Simulation summary

[r²SCAN] Hf2ZrIr2CuAl3 (space group Amm2): elastic constant (C44) = 84.8 GPa, elastic constant (C55) = 115 GPa, elastic constant (C66) = 111 GPa
[r²SCAN with HSE06 band edges] scheelite-type yttrium vanadate, interstitial vanadium, optimal growth conditions for forming the defect: formation energy with Fermi level at valence band top (charge -1) = 5.20 eV
[r²SCAN shifted to the HSE06 gap] Na2Li2TcO4 (space group C2/m): onset of direct absorption at 1 per μm = 3.13 eV, calculated onset above band gap = 0.08 eV, onset of direct absorption at 10 per μm = 3.89 eV, direct absorption at 589 nm = 0.00 per μm, efficiency of an ideal solar cell 0.5 μm thick by direct absorption = 2.2 %
[r²SCAN] Cu2Ti3O8 (space group C2/m) (remark: doubtful): hole mass (harmonic mean over directions) = 2.874 m_e
[r²SCAN+rVV10] Al3AsSe6 (space group P31m): net moment = 0.00 μB/atom
[r²SCAN] BaNb3O6 (space group P6_322): energy of formation = -2.86 eV/atom
[r²SCAN] V2WIr3 (space group P4/mmm), Ir-193 Moessbauer spectrometry: mean isomer shift against Ir metal = 1.13 mm/s
[r²SCAN] La4Sc4Ge4CN (space group Cmmm): calculated band gap = 0.00 eV